Computed values

ordered Mo0.5W0.5Pt2Co (space group No. 38) (1 + 1 superlattice) was studied in optB88-vdW, where its net magnetic moment equals 0.10 μB per atom. Co4N (space group No. 221) was studied in PBEsol, where its net magnetic moment equals 1.24 μB per atom. NbW2Se4Te2 (space group P3m1) was studied in PET-MAD-S 1.6 (machine-learned potential) (remark: doubtful: it includes the strain energy of another functional's geometry), where its formation energy equals -0.55 eV per atom. Within r2SCAN+rVV10, amorphous Sb48Ge5Se47 (remark: a learned potential made the glass; its conductivities tend to be high) is found to have a Cahill-Pohl minimum thermal conductivity at 300 K of 0.27 W/(m K), a Cahill-Pohl minimum thermal conductivity at high temperature of 0.28 W/(m K), a longitudinal speed of sound of 2.35 km/s and a transverse speed of sound of 1.25 km/s.